First-principles data

calcium zinc selenide (CaZn$_{4}$Se$_{5}$) [P3m1] by hybrid DFT (HSE06) => calculated least direct gap 2.17 eV, calculated band gap with spin-orbit coupling 2.03 eV, density 4.57 g/cm³, energy above competing phases 113 meV/atom
La$_{3}$Fe$_{2}$Cr$_{2}$CmO$_{12}$ [Pmm2] by r2SCAN+U => nearest neighbours (Cr–O) 1.94 Å, nearest neighbours (Fe–O) 1.97 Å, nearest neighbours (Cm–O) 2.47 Å, nearest neighbours (La–O) 2.49 Å
ordered Na$_{0.5}$Li$_{0.5}$ScS$_{2}$ [P3m1], -3% biaxial strain in the (0001) plane by PET-OMAD-S (machine-learned potential) => energy relative to the unstrained cell 15.40 meV/atom, mean in-plane stress, positive in tension -4.568 GPa
TlAgHfSeS2 [P21/m] by DFT (r2SCAN) => mean Bader charge (Tl) 0.66 e, mean Bader charge (Ag) 0.23 e, mean Bader charge (Hf) 2.21 e, mean Bader charge (Se) -0.82 e, mean Bader charge (S) -1.13 e
lanthanum nickel oxide (LaNiO$_{2}$) [P4/mmm] by HSE06+D3 => spin moment of Ni 1.09 μB
CuGa intermetallic [C2/m] by DFT (r2SCAN) => mean Bader charge (Cu) -0.20 e, mean Bader charge (Ga) 0.20 e
ZnSiF$_{6}$ [P$\bar{3}$1c] by r2SCAN + SOC => valence spin splitting 0.00 meV, valence spin splitting coefficient α 0.00 eV Å, conduction spin splitting 0.00 meV, conduction spin splitting coefficient α 0.00 eV Å
Ti$_{2}$VAu intermetallic [P4$_{2}$/mmc] by DFT (r2SCAN) => bulk modulus 147 GPa
Cd$_{4}$Te$_{3}$O$_{11}$(TeO$_{3}$) [P$\bar{1}$] by hybrid DFT (HSE06) => calculated least direct gap 3.73 eV, calculated band gap with spin-orbit coupling 3.72 eV, density 6.56 g/cm³, energy above competing phases 8 meV/atom
calcium gold antimonide (Ca$_{3}$Au$_{9}$Sb$_{2}$) [Immm] by DFT (r2SCAN) => states at the Fermi level 0.30 per eV per atom
MgC$_{2}$S$_{2}$O$_{6}$F$_{6}$ [R$\bar{3}$], conduction electrons by HSE06 + SOC => Seebeck coefficient at 600 K (doping 1e+18 per cm³) -589 μV/K, Seebeck coefficient at 600 K (doping 1e+19 per cm³) -392 μV/K, Seebeck coefficient at 600 K (doping 1e+20 per cm³) -200 μV/K, Seebeck coefficient at 600 K (doping 1e+21 per cm³) -60 μV/K
magnesium gold phosphide (MgAuP) [P3m1], (11$\bar{2}$0) surface plane, 10.3 Å film by vdW-DF3-opt1 => surface ionization energy 4.9 eV